According to PBEsol, Pt4NiPd3Si8 [Pm] has a unit cell volume (Z = 1) of 230.4 Å³.